First-principles data

| Crystal | Symmetry | Functional | Compression modulus [GPa] | expt. |
|---|---|---|---|---|
| CaAl2I8 | #12 | r²SCAN+rVV10 | 9 | - |
| TiRhCoTl | #216 | SevenNet-0 (machine-learned potential) | 158 | - |
| SnO2 | #60 | r2SCAN | 196 | SnO2 (cassiterite (rutile structure), P42/mnm): bulk modulus 212.3 GPa (298 K, adiabatic) |
| TlSe-type TlInS2 | #140 | r²SCAN+rVV10 | 35 | - |